{"compound": "CaGe₂O₅", "space_group": "P1̄", "system": "Ca self-interstitial (Caᵢ), in the growth that favours it most", "method": "r²SCAN with HSE06 band edges", "formation energy with Fermi level at valence band top (charge 0) [eV]": 7.08}
{"compound": "HfPd₃Rb₂S₆", "space_group": "Fmmm", "method": "r²SCAN", "distance to the next valence band [eV]": 0.09}
{"compound": "As₃CuTi₂", "space_group": "P4̄m2", "method": "PET-OMat-S (machine-learned potential)", "remark": "without LO-TO splitting", "highest zone-center phonon [cm⁻¹]": 260}
{"compound": "AlGeP", "space_group": "P3m1", "method": "r²SCAN", "formation energy [eV per atom]": -0.43}
{"compound": "h-BN", "space_group": "P63/mmc", "system": "Be on B's site next to Mg on B's site", "method": "HSE06", "remark": "Be_B–Mg_B(+2) can rearrange into a lower defect; the host may rearrange around Be_B–Mg_B(+1)", "transition level above valence band (+2/+1) [eV]": 0.23, "transition level below conduction band (+2/+1) [eV]": 5.32}
{"compound": "AlAsBi₄Ga₄", "space_group": "Imm2", "method": "PET-OMat-S (machine-learned potential)", "bulk modulus [GPa]": 38}
{"compound": "Rb2Mn2US6", "space_group": "C2/m", "method": "r²SCAN+rVV10", "mean Bader basin volume (Rb) [Å³]": 27.4, "mean Bader basin volume (Mn) [Å³]": 10.9, "mean Bader basin volume (U) [Å³]": 18.2, "mean Bader basin volume (S) [Å³]": 29.3}
{"compound": "MoNi₃Rh₃", "space_group": "P6₃/m", "method": "r²SCAN", "formation energy [eV per atom]": -0.08}
{"compound": "BiBr₄La₃O₄", "space_group": "Pmm2", "method": "r²SCAN+rVV10", "elastic constant (C44) [GPa]": 34.5, "elastic constant (C55) [GPa]": 34.8, "elastic constant (C66) [GPa]": 56.7}
{"compound": "O₅Ta₂", "space_group": "Pbam", "system": "holes", "method": "HSE06+SOC", "remark": "The holes are so heavy that they may hop rather than move in bands, which the calculation assumes", "Seebeck coefficient at 600 K (doping 1e+18 per cm³) [μV/K]": 793, "Seebeck coefficient at 600 K (doping 1e+19 per cm³) [μV/K]": 594, "Seebeck coefficient at 600 K (doping 1e+20 per cm³) [μV/K]": 396, "Seebeck coefficient at 600 K (doping 1e+21 per cm³) [μV/K]": 202}
{"compound": "AgAuLa₂Si₂", "space_group": "P6̄m2", "method": "SevenNet-0 (machine-learned potential)", "bulk modulus [GPa]": 76}
{"compound": "BiLaS₃", "space_group": "P2₁/m", "system": "holes", "method": "r²SCAN+SOC", "remark": "The undoped crystal's own electrons and holes change the coefficient by 10 μV/K or more up to 10¹⁸ per cm³ at 900 K, and the second set's often at heavier doping and lower temperature too. Those values hang on the gap, and on giving electrons and holes the same relaxation time. r2SCAN usually makes a gap too narrow. HSE06 gives these bands a gap of 1.32 eV", "Seebeck coefficient at 900 K (doping 1e+18 per cm³) [μV/K]": 479, "Seebeck coefficient at 900 K (doping 1e+19 per cm³) [μV/K]": 496, "Seebeck coefficient at 900 K (doping 1e+20 per cm³) [μV/K]": 300, "Seebeck coefficient at 900 K (doping 1e+21 per cm³) [μV/K]": 107}
{"compound": "BeHgTe₂", "space_group": "I4̄2d", "method": "GW (G0W0 from r²SCAN)", "calculated least direct gap [eV]": 2.08, "quasiparticle weight at valence top": 0.78, "quasiparticle weight at conduction bottom": 0.79, "calculated band gap with spin-orbit coupling [eV]": 1.79, "calculated least direct gap with spin-orbit coupling [eV]": 1.79}
{"compound": "Ag₂Ba₂In", "space_group": "Immm", "method": "HSE06", "volume [Å³ per atom]": 32.4}
{"compound": "Dy₂S₅Sn", "space_group": "Pbam", "method": "r²SCAN", "highest polar longitudinal frequency [cm-1]": 351}
{"compound": "O₆Ru₂Sr", "space_group": "P3̄1m", "system": "at 600 K", "method": "r²SCAN", "median free path (heat carriers) [nm]": 9.3, "median speed (heat carriers) [km/s]": 2.6, "median lifetime (heat carriers) [ps]": 3.9}
{"compound": "ordered Mg₀.₄Zn₀.₆S", "space_group": "I4̄m2", "method": "HSE06", "calculated smallest direct gap [eV]": 3.682}
{"compound": "O₆PtRhSr₂", "space_group": "C2/m", "method": "r²SCAN", "calculated least direct gap [eV]": 0.23, "calculated band gap with spin-orbit coupling [eV]": 0.24}
{"compound": "AlIn₃La₃Mg₂Y₃", "space_group": "Imm2", "method": "r²SCAN", "formation energy [eV per atom]": -0.46}
{"compound": "Rh₆Sb₄Sc", "space_group": "P6̄m2", "method": "r²SCAN", "permittivity at 633 nm (ε1)": 4.8, "permittivity at 633 nm (ε2)": 20}
{"compound": "AuN₂Ti₄Zn", "space_group": "P6̄m2", "method": "r²SCAN", "interband ε2 (0.5 eV)": 60, "interband ε2 (0.75 eV)": 57, "interband ε2 (1 eV)": 49, "interband ε2 (1.25 eV)": 37, "interband ε2 (1.5 eV)": 25, "interband ε2 (2 eV)": 18}
{"compound": "ilmenite-type MgSnO3", "space_group": "R-3", "system": "N on O's site", "method": "HSE06", "transition level above valence band (+3/+2) [eV]": 1.39, "transition level below conduction band (+3/+2) [eV]": 3.12, "transition level above valence band (0/-1) [eV]": 2.77, "transition level below conduction band (0/-1) [eV]": 1.75}
{"compound": "F₂OV", "space_group": "P1", "method": "r²SCAN+U", "other spins edge below the valence band top [eV]": 1.60, "other spins edge above the conduction band bottom [eV]": 0.29}
{"compound": "Pt₂RhSc₄Zn", "space_group": "R3̄m", "method": "LDA", "calculated band gap [eV]": 0.00}